Computed values

InGa3Al4Sb8 [R3m] was studied in HSE06, where its volume of the unit cell (hexagonal axes) equals 1434 Å³ and its number of formula units Z equals 3.
Pb$_2$SSe [R$\bar{3}$m] was studied in GGA-PBE, where its cell volume (hexagonal axes) equals 342.6 Å³, its number of formula units Z equals 3 and its volume per atom equals 28.55 Å³.
WRuCu2 [P4/mmm] was studied in r²SCAN, where its unit cell volume (4 atoms) equals 52.77 Å³.
HfPt2Se6 [C2/m] was studied in r2SCAN+D3(BJ), where its cell volume (18 atoms) equals 419.3 Å³.
Be$_2$SSe [I$\bar{4}$2d] was studied in PET-OMAD-S+D3(BJ) (machine-learned potential), where its unit cell volume equals 240.1 Å³, its number of formula units Z equals 4 and its volume per atom equals 15.01 Å³.
La2VMoN4 [P-6m2] was studied in PET-MAD-S 1.6 (machine-learned potential), where its unit-cell volume (8 atoms) equals 99.74 Å³.
Cu$_2$InGa$_4$ [C2/m] was studied in SOGGA, where its volume of the conventional unit cell equals 232.4 Å³, its number of formula units Z equals 2 and its volume per atom equals 16.60 Å³.
Within HSE06, HfV$_2$N [P4/nmm] is found to have a volume of the unit cell (8 atoms) of 101.1 Å³ and a volume per atom of 12.64 Å³.
HfZr$_2$MoB$_8$ [Pmmm] was studied in GGA-PBEsol, where its volume of the conventional unit cell equals 115.1 Å³, its number of formula units Z equals 1 and its volume per atom equals 9.588 Å³.
Ca$_3$BN$_3$ [P4/mmm] was studied in WC, where its unit cell volume (Z = 1) equals 100.2 Å³.
Within PET-OMat-S (machine-learned potential), RhPt$_2$Ni [P3m1] is found to have a unit cell volume (4 atoms) of 57.22 Å³ and a volume per atom of 14.30 Å³.
LuAcS$_3$ [Cmcm] was studied in r²SCAN, where its unit cell volume equals 495.8 Å³ and its number of formula units Z equals 4.
Within r²SCAN, Mn$_2$ZrWO$_8$ [Cmmm] (remark: not the ground state) is found to have a unit cell volume (24 atoms) of 275.8 Å³ and a volume per atom of 11.49 Å³.
Within GGA-PBEsol, Ta$_8$Ir [I4/mmm] is found to have a volume of the conventional unit cell of 308.3 Å³, a number of formula units Z of 2 and a volume per atom of 17.13 Å³.
Within PET-OMAD-S (machine-learned potential), BeAu$_2$Br$_4$ [I$\bar{4}$2m] is found to have a conventional cell volume (14 atoms) of 387.9 Å³ and a volume per atom of 27.71 Å³.
ScPd$_3$H$_2$ [I4/mmm] was studied in r²SCAN, where its unit cell volume equals 136.9 Å³, its number of formula units Z equals 2 and its volume per atom equals 11.41 Å³.
Within GGA-PBEsol, Fe6CoNi [P4/mmm] is found to have a unit-cell volume (8 atoms) of 88.13 Å³.
MnGaAlSe4 [I-4] was studied in r2SCAN+rVV10, where its volume of the conventional unit cell equals 345.7 Å³, its number of formula units Z equals 2 and its volume per atom equals 24.69 Å³.
SnNbS3Se [P3m1] was studied in r2SCAN+rVV10, where its conventional cell volume equals 132.1 Å³ and its number of atoms in the cell equals 6.
In$_4$P$_3$As [R3m] was studied in r²SCAN, where its volume of the unit cell (hexagonal axes) equals 634.1 Å³, its number of formula units Z equals 3 and its volume per atom equals 26.42 Å³.
Within GGA-PBE, KIrIn [F$\bar{4}$3m] is found to have a unit cell volume of 316.1 Å³, a number of atoms in the cell of 12 and a volume per atom of 26.34 Å³.
Ni5SnSb [P4/mmm] was studied in GGA-PBEsol, where its cell volume equals 96.06 Å³, its number of atoms in the cell equals 7 and its volume per atom equals 13.72 Å³.
Within PET-MAD-S 1.6 (machine-learned potential), InLi3H8N4 [I-4] is found to have a unit cell volume of 345.4 Å³, a number of formula units Z of 2 and a volume per atom of 10.79 Å³.
Within vdW-DF3-opt2, Cu$_3$Ge [Pm$\bar{3}$m] is found to have a unit cell volume of 49.85 Å³ and a number of atoms in the cell of 4.